phonons at Γ and the response to a field (r²SCAN+rVV10) run on GeSiTe3 (C2), temperature: 600, bands: hse06, carriers: electrons, doping: 19 finished: low-frequency dielectric constant used as input to AMSET = 10.5, effective polar optical phonon energy = 18 meV
phonons at Γ and the response to a field (r²SCAN) run on spinel Ga2O4Zn, temperature: 300, bands: hse06, carriers: electrons, doping: 19 finished: low-frequency dielectric constant used as input to AMSET = 10.5, effective polar optical phonon energy = 76 meV
phonons at Γ and the response to a field (r²SCAN) run on LiMoO2 (P-1) finished: low-frequency dielectric constant used as input to AMSET = 17.6, effective polar optical phonon energy = 72 meV
phonons at Γ and the response to a field (r²SCAN+rVV10) run on CdInSbTe (Pca21), temperature: 600, bands: hse06, carriers: holes, doping: 19 finished: low-frequency dielectric constant used as input to AMSET = 12.7, effective polar optical phonon energy = 20 meV
phonons at Γ and the response to a field (r²SCAN+rVV10) run on AlCuTe4Zn2 (I-42m) finished: low-frequency dielectric constant used as input to AMSET = 10.3, effective polar optical phonon energy = 27 meV